Task: estimate the r2SCAN+rVV10 result for amorphous Si25Sb7Te68 (remark: a learned potential made the glass; this method failed its lab check; its conductivities tend to be low).
Answer: Allen-Feldman thermal conductivity at 300 K 0.115 W/(m K) and thermal diffusivity at 300 K 0.106 mm²/s

Q: What does r2SCAN meta-GGA give for VIr₇ (#225)?
A: The electrons per atom (filled shells, V 3d) is 3.8, the band centre from the Fermi level (filled shells, V 3d) is -2.64 eV, the electrons per atom (filled shells, Ir 5d) is 7.9 and the band centre from the Fermi level (filled shells, Ir 5d) is -3.96 eV.

Q: What does r2SCAN with HSE06 band edges give for Al_Sn in SnGeO₄ (#65) (under the most favorable growth conditions for the defect) (remark: further charges may be stable)?
A: The formation energy with Fermi level at valence band top (charge -1) is 2.25 eV.

Q: What does DFT (PBEsol) give for Mo₂Co₃ (#166) (keeping the Fe₂Co₃ lattice)?
A: The net magnetic moment is 0.30 μB per atom.

Task: estimate the DFT (PBEsol) result for GeSi₂ (#164).
Answer: calculated smallest direct gap 1.143 eV

Task: estimate the r2SCAN meta-GGA result for Y2Pd2Ge3 (Cmcm).
Answer: reflectance (450 nm) 47 %, reflectance (550 nm) 47 %, reflectance (633 nm) 46 % and reflectance (650 nm) 46 %

Task: estimate the r2SCAN meta-GGA result for Ba2BN2F (Pnma).
Answer: calculated least direct gap 2.97 eV

Q: What does r2SCAN meta-GGA give for GdFeSi (P4/nmm)?
A: The site moments (Gd) is 7.27 μB, the site moments (Fe) is -2.55 μB and the site moments (Si) is 0.04 μB.

Task: estimate the r2SCAN meta-GGA result for a dilute P solute in Ta2N (P-31m) (remark: it replaces N; with a chemical potential of -3.08 eV for the replaced atom).
Answer: heat of solution from its element 0.24 eV

Task: estimate the r2SCAN+SOC result for ZnGa₃ON₃ (#1).
Answer: undoped Seebeck coefficient (best conducting, 900 K) -638 μV/K, undoped Seebeck coefficient (second, 900 K) -679 μV/K and undoped Seebeck coefficient (third, 900 K) -950 μV/K

Task: estimate the r2SCAN meta-GGA result for AgScO₂ (#194).
Answer: electron Frohlich coupling 1.24, electron polaron binding 88 meV, electron polaron mass 0.79 m_e, hole Frohlich coupling 2.35, hole polaron binding 171 meV and mean longitudinal polar phonon 70 meV

Q: What does r2SCAN+U+rVV10 give for Na₃MnIn₃Br₈ (#166)?
A: The electron mass (in the ab plane) is 0.66 m_e and the electron mass (along c) is 0.54 m_e.

Q: What does PET-OMat-S (machine-learned potential) give for YZn₃Al₂ (#65)?
A: The shear modulus (Hill average) is 41.21 GPa, the Young's modulus (Hill average) is 104.7 GPa, the Poisson's ratio (Hill average) is 0.271, the longitudinal speed of sound in a polycrystal is 4.996 km/s, the transverse speed of sound in a polycrystal is 2.801 km/s and the elastic Debye temperature is 355.1 K.

Q: What does r2SCAN+U give for the (01-12) surface of Rb2Nb6VCl18 (R-3) (ending in Rb over Cl)?
A: The filled surface states above valence top is 0.17 eV and the tensile surface stress averaged over directions is 0.2 N/m.

Task: estimate the r2SCAN meta-GGA result for SrPt8P2 (C2/m).
Answer: field gradient Vzz (Sr) -4.36 ×10²¹ V/m², field gradient's asymmetry (Sr) 0.35, quadrupole coupling size (Sr) 32.2 MHz, highest NQR line (Sr) 5.31 MHz, field gradient Vzz (P) 2.83 ×10²¹ V/m² and field gradient's asymmetry (P) 0.76

Task: estimate the PET-OMat-S (machine-learned potential) result for InGa₄As₅ (#160) (remark: without LO-TO splitting).
Answer: highest zone-center phonon frequency 255 cm⁻¹